triclinic Mn2FeCl7 [P1] was studied in r²SCAN+rVV10, where its volumetric mass density equals 3.20 g/cm3 and its energy of cohesion equals 3.55 eV per atom.
NaRaAs [P-62m] was studied in r²SCAN+rVV10, where its calculated Eg equals 0.8 eV.
Within DFT-r2SCAN, monoclinic Sr3WO6 [P21/c] is found to have a volumetric mass density of 6.11 g/cm3, a decomposition energy ΔEd (compound minus competing phases) of 6 meV atom⁻¹ and an energy of cohesion of 6.03 eV per atom.
LiZnHB2O5 [P1] was studied in DFT-HSE06, where its calculated Eg equals 6.0 eV.
tetragonal Zn4In3Al5Se16 (110) [P-4] was studied in r²SCAN+rVV10, where its surface ionisation energy I at the semilocal level equals 6.94 eV and its surface electron affinity Eea calculated with a semilocal XC functional equals 4.81 eV.
hexagonal Ni2GeAs [P-6m2] was studied in DFT-r2SCAN, where its volumetric mass density equals 7.93 g/cm3, its decomposition energy ΔEd (compound minus competing phases) equals 5 meV atom⁻¹, its energy of cohesion equals 4.29 eV per atom and its electronic density of states at the Fermi level N(EF) equals 0.58 per eV per atom.
InTcO4 [I41/a] was studied in DFT-r2SCAN, where its heat of formation equals -1.4 eV per atom.
Within DFT-r2SCAN, orthorhombic MgPtGe [Pnma] is found to have an average volume per atom of 17 A^3/atom.
orthorhombic FeBrF2 [Immm] was studied in r²SCAN+U, where its volumetric mass density equals 3.80 g/cm3 and its decomposition energy ΔEd (compound minus competing phases) equals 57 meV atom⁻¹.
hexagonal PtPb (10-10) (film thickness 11.4 Å) was studied in DFT-PBE, where its average DOS within approximately ±0.2 eV of the Fermi level equals 0.522 states/eV per atom.
Within DFT-PBE, Cr2RuP [I-42m] is found to have a maximum atomic magnetic moment μ_max of 0.82 μ_B, a magnetization of 0.00 T, an abs((N_↑ − N_↓)/(N_↑ + N_↓)) at EF of 0.0 % and an energy advantage of parallel spin alignment over the best alternative arrangement of -3 meV per magnetic atom.
rhombohedral Fe2CrVO6 [R-3] was studied in DFT-r2SCAN, where its volumetric mass density equals 5.21 g/cm3, its decomposition energy ΔEd (compound minus competing phases) equals 8 meV atom⁻¹ and its energy of cohesion equals 5.57 eV per atom.